Calculated properties

[DFT-r2SCAN] Pt₆Si₅ (space group P2₁/m, monoclinic), (103) face: γ_surf = 1.57 J m-2
[DFT-r2SCAN] Pd₅Te₂ (space group C2/m, monoclinic): mean atomic volume = 17.5 Å³ per atom
[r2SCAN+rVV10] SiP (space group R3̄m, rhombohedral), (0001) face, P termination above Si: calculated surface band gap = 0.69 eV
[r2SCAN+rVV10] KTl₂SbI₆ (space group R3, rhombohedral): Sb NQCC (absolute value) = 4.43 MHz, highest-frequency Sb NQR line = 1.33 MHz
[DFT-r2SCAN] Zr₆RhP₂ (space group P6̄2m, hexagonal): L* = 80, a* (CIELAB colour) = -1, CIE 1976 b* coordinate = 4, CIELAB chroma = 5
[AM05] Rb₂AgZrOF₅ (space group I4mm, tetragonal): E_f = -2.81 eV per atom
[DFT-r2SCAN] MgHf2Zr (space group P4mm): unscreened intraband plasma energy = 3.72 eV, lowest unscreened intraband plasma energy over electric-field directions = 3.34 eV, position of the lowest plasmon resonance = 15.83 eV, localized surface plasmon resonance quality factor −ε_1/ε_2 at 633 nm = 0.24, solar absorptance at zero transmittance = 39 %, luminous transmittance T_lum for a 10 nm thin film = 22 %
[DFT-PBEsol] LiCuSc₂S₄ (space group I4̄2m, tetragonal): G_H = 11.66 GPa, VRH-averaged elastic modulus E = 32.70 GPa, c11 = 69.56 GPa, c12 = 55.27 GPa, c13 = 49.63 GPa